Calculated properties

## orthorhombic Al3 La2 Si1 (space group No. 25)
HISS results
volume of the conventional unit cell: 144.4 Å³
number of formula units Z: 1

## trigonal Al1 O6 Pb1 Te1 (space group No. 163)
DFT-r2SCAN results
volume of the conventional unit cell: 222.5 Å³
number of formula units Z: 2
volume per atom: 12.36 Å³

## orthorhombic Au2 Bi1 Na4 P1 (space group No. 38)
DFT-HSE06 results
volume of the conventional unit cell (16 atoms): 393.0 Å³

## tetragonal Ge1 Hf2 Sn1 Te2 (space group No. 115)
r2SCAN+rVV10 results
volume of the conventional unit cell: 134.6 Å³
number of formula units Z: 1
volume per atom: 22.44 Å³

## tetragonal In1 V2 (space group No. 139)
DFT-HSE06 results
volume of the conventional unit cell: 94.33 Å³
number of formula units Z: 2
volume per atom: 15.72 Å³

## rhombohedral Cd1 Se1 Sn1 Te1 (space group No. 166)
rev-vdW-DF2 results
volume of the conventional unit cell (hexagonal axes, 24 atoms): 683.7 Å³

## B6N5P (space group P-6m2)
rev-vdW-DF2 results
volume of the conventional unit cell (Z = 1): 122.2 Å³

## cubic Pd (space group No. 229)
DFT-PBEsol results
volume of the conventional unit cell (2 atoms): 29.44 Å³

## tetragonal Ge1 S4 Sb1 Sc1 (space group No. 119)
DFT-PBE results
volume of the conventional unit cell: 310.6 Å³
number of atoms in the cell: 14

## trigonal Ag1 Cl6 Cu5 (space group No. 156)
PET-OMat-S+D3(BJ) (machine-learned potential) results
volume of the conventional unit cell (Z = 1): 236.3 Å³

## monoclinic Ba1 Mn1 O1 S1 (space group No. 11)
DFT-r2SCAN results
volume of the conventional unit cell: 161.4 Å³
number of formula units Z: 2

## hexagonal Ca1 Rh3 Si2 (space group No. 191)
MS1 results
volume of the conventional unit cell (Z = 1): 96.33 Å³
volume per atom: 16.06 Å³

## tetragonal Hf2 Nb1 O8 Zr1 (space group No. 115)
DFT-PBEsol results
volume of the conventional unit cell (Z = 1): 128.9 Å³

## Ra2AcOsO6 (space group Fm-3m)
DFT-r2SCAN results
volume of the conventional unit cell: 679.6 Å³
number of atoms in the cell: 40
volume per atom: 16.99 Å³

## hexagonal Dy5 N1 O12 Si3 (space group No. 176)
DFT-PBEsol results
volume of the conventional unit cell: 515.3 Å³
number of atoms in the cell: 42

## trigonal As1 Ga2 In1 Sb2 (space group No. 156)
DFT-PBEsol results
volume of the conventional unit cell: 171.7 Å³
number of formula units Z: 1